First-principles data

| Crystal | Space group | Method | Result |
|---|---|---|---|
| La2AlTe | Cmcm | hybrid DFT (HSE06) | volume of the unit cell (16 atoms) 514.1 Å³; volume per atom 32.13 Å³ |
| trigonal AlCoCu2 | P3m1 | DFT (PBEsol) | volume of the unit cell 47.27 Å³; number of atoms in the cell 4 |
| hexagonal tin | P63/mmc | TPSS | volume of the unit cell 288.8 Å³; number of atoms in the cell 8 |
| 1T-zirconium ditelluride | P-3m1 | DFT-LDA | volume of the unit cell 83.17 Å³; number of atoms in the cell 3 |
| hexagonal AlAu2Mg | P63/mmc | DFT (PBE) | volume of the unit cell 146.9 Å³; number of formula units Z 2 |
| orthorhombic AuMoNb6 | Amm2 | PET-MAD-S 1.6 (machine-learned potential) | volume of the unit cell 283.2 Å³; number of atoms in the cell 16 |
| diamond-cubic Ge | Fd-3m | DFT (PBE) | volume of the unit cell (8 atoms) 191.7 Å³; volume per atom 23.97 Å³ |
| trigonal C2N4Ta3Ti3 | P3m1 | DFT (PBEsol) | volume of the unit cell 121.2 Å³; number of formula units Z 1 |
| orthorhombic Na2O5PtZr | Pnma | DFT (r2SCAN) | volume of the unit cell 509.8 Å³; number of formula units Z 4 |
| tetragonal GaIn2Zr3 | P4/mmm | PET-OMat-S (machine-learned potential) | volume of the unit cell 126.5 Å³; number of formula units Z 1; volume per atom 21.08 Å³ |
| monoclinic As3HgPSi2Zn | Pc | r²SCANh | volume of the unit cell (16 atoms) 350.4 Å³ |
| trigonal CHfNW | P3m1 | PET-OMat-S (machine-learned potential) | volume of the unit cell 45.20 Å³; number of atoms in the cell 4 |
| Gd-211 (Gd211) | - | HSE06+D3 | volume of the unit cell 491.4 Å³; number of formula units Z 4 |
| tetragonal Ba4ORbSb3 | I4/mcm | r²SCAN+rVV10 | volume of the unit cell 1320 Å³; number of formula units Z 4; volume per atom 36.66 Å³ |
| Ba6MgAg | I4/mmm | DFT (r2SCAN) | volume of the unit cell 828.3 Å³; number of atoms in the cell 16; volume per atom 51.77 Å³ |
| MnCu3O4 | Fmmm | SevenNet-l3i5 (machine-learned potential) | volume of the unit cell 371.9 Å³; number of atoms in the cell 32 |
| tetragonal BiCr2GdO8 | I-4m2 | r²SCAN+rVV10 | volume of the unit cell (24 atoms) 328.8 Å³ |
| BaMg(TeO3)2 | Pnma | DFT (r2SCAN) | volume of the unit cell (Z = 4) 620.8 Å³; volume per atom 15.52 Å³ |
| tetragonal CeFeSi | P4/nmm | MACE-MPA-0 (machine-learned potential) | volume of the unit cell (6 atoms) 108.0 Å³ |
| monoclinic CaEuH2I2O2 | Cm | DFT (r2SCAN) | volume of the unit cell 353.8 Å³; number of formula units Z 2 |
| orthorhombic Ba2CuPd3Zn4 | C222 | DFT (r2SCAN) | volume of the unit cell (Z = 2) 417.3 Å³; volume per atom 20.87 Å³ |
| monoclinic InN3Sc2 | C2/m | DFT (PBEsol) | volume of the unit cell 278.4 Å³; number of formula units Z 4; volume per atom 11.60 Å³ |
| Si5GeP8 | Cc | DFT-LDA | volume of the unit cell 1103 Å³; number of atoms in the cell 56 |
| Ti5NbAl6 | Immm | DFT (r2SCAN) | volume of the unit cell (Z = 2) 387.3 Å³; volume per atom 16.14 Å³ |